First-principles data

With MACE-MPA-0 (machine-learned potential), we obtain for AuPd2InSn4 (P-3m1) a unit-cell volume (8 atoms) of 187.1 Å³.
With PBE, we obtain for Ti2RuFeO6 (R3) a cell volume V (hexagonal axes, 30 atoms) of 314.4 Å³.
Calculations on cubic HfO2 (Fm-3m) with r2SCAN yield a cell volume V (12 atoms) of 129.5 Å³.
With HSE06, we obtain for majindeite (Mg2Mo3O8) a volume of the unit cell (Z = 2) of 282.4 Å³.
Calculations on Ga3AlSb4 (Pmm2) with PET-MAD-S 1.6+D3(BJ) (machine-learned potential) yield a unit cell volume of 228.7 Å³, a number of formula units Z of 1 and a volume per atom of 28.58 Å³.
Calculations on ScTi2Zn6 (P6/mmm) with PET-MAD-S 1.6 (machine-learned potential) yield a conventional cell volume of 139.8 Å³ and a number of formula units Z of 1.
With PBEsol, we obtain for Rb3VSe4 (I-43m) a cell volume V of 537.8 Å³ and a number of atoms in the cell of 16.
Calculations on zinc blende InSb with PET-OMat-S (machine-learned potential) yield a cell volume V of 291.9 Å³ and a number of formula units Z of 4.
Calculations on CdZn5S4Se2 (P3m1) with PBEsol yield a unit-cell volume (Z = 1) of 252.7 Å³.
With r2SCAN, we obtain for Sc8In (I4/mmm) a cell volume (18 atoms) of 437.3 Å³ and a volume per atom of 24.30 Å³.
With r2SCAN, we obtain for MgGeAl2In2S8 (Cm) a unit cell volume of 586.6 Å³ and a number of atoms in the cell of 28.
Calculations on NaYCo2O4 (P4/mmm) with r2SCAN yield a cell volume V (8 atoms) of 90.16 Å³.
Calculations on LiNbO2 (R3m) with PBEsol yield a unit cell volume (hexagonal axes) of 114.2 Å³ and a number of formula units Z of 3.
With GFN1-xTB (tight binding), we obtain for ordered CoGe0.25Si0.75 (R3) a unit cell volume (hexagonal axes) of 278.2 Å³ and a number of atoms in the cell of 24.
Calculations on CsInI2 (R-3m) with r²SCAN+rVV10 yield a cell volume V (hexagonal axes) of 581.0 Å³, a number of formula units Z of 3 and a volume per atom of 48.42 Å³.
With r²SCAN+rVV10, we obtain for CaAg3PS (F-43m) a conventional cell volume (Z = 16) of 1897 Å³.
With r2SCAN, we obtain for AgAlSe2 (P3m1) a cell volume V of 85.49 Å³, a number of formula units Z of 1 and a volume per atom of 21.37 Å³.
Calculations on Ni2RuPt3 (Cmmm) with r2SCAN yield a cell volume V of 326.2 Å³ and a number of atoms in the cell of 24.
Calculations on Sr2SnZrO6 (Amm2) with rigid-ion Morse (force field) yield a unit-cell volume of 279.1 Å³, a number of formula units Z of 2 and a volume per atom of 13.95 Å³.
Calculations on MgAgZn2 (Fm-3m) with PBE yield a conventional cell volume of 264.0 Å³ and a number of formula units Z of 4.
Calculations on L10 PtZn with r2SCAN yield a unit-cell volume (2 atoms) of 28.30 Å³.
Calculations on Cs2HfO3 (Cmcm) with B3LYP yield a unit cell volume (24 atoms) of 543.4 Å³.
With PBEsol, we obtain for Pb2SiGe3 (P3m1) a cell volume V (6 atoms) of 167.5 Å³.
Calculations on FeAlPb (I4mm) with SCAN yield a cell volume V (6 atoms) of 112.9 Å³.